Simulation summary

Compound, Space group, Case, Method, Remark, Result
LaYCo, P21/m, -, DFT-r2SCAN, -, La–Co nearest-neighbor distance 2.60 Å
AgPSe, Pnma, -, DFT-r2SCAN, -, crystal density 5.29 g/cc; energy above the lowest-energy combination of other phases 62 meV/atom; cohesive energy per atom 3.01 eV/atom; Fermi-level density of states 0.14 per eV per atom
Y4AuSe3, Cmmm, -, DFT-r2SCAN, -, 400–700 nm absorption cross section per volume of a sphere in water in the small-particle limit 27 μm²/μm³; 700–1350 nm absorption cross section per volume of a sphere in water in the small-particle limit 11 μm²/μm³
CaIrBi2, P4/nmm, -, r2SCAN+rVV10, -, DOS at the Fermi level 0.46 per eV per atom
Ba2GeTe3, C2/c, -, r2SCAN+rVV10, -, hole mass along the b-axis 1.3 mₑ; hole effective mass at 10° from the c axis 1.6 mₑ; hole eff. mass (10° from bc-plane normal) 2.4 mₑ
Ba3Sr2Ti5O15, C2/m, -, B3LYP, -, formation energy -3.38 eV/atom
Cs4Ag3CaF12, Im-3m, -, DFT-r2SCAN, -, ⟨q_Bader⟩(Cs) 0.92 e; ⟨q_Bader⟩(Ag) 1.23 e; ⟨q_Bader⟩(Ca) 1.66 e; ⟨q_Bader⟩(F) -0.75 e
glassy Si42.86N57.14, -, "gold interstitial, mean over sites", DFT-r2SCAN, the same calculation in HSE06 failed its lab check in oxides; a learned potential made the glass, (+1/+2) level relative to the valence band maximum -0.47 eV; (0/+1) level relative to the valence band maximum 1.84 eV; (−1/0) level relative to the valence band maximum 1.38 eV; (−1/+1) level relative to the valence band maximum 1.61 eV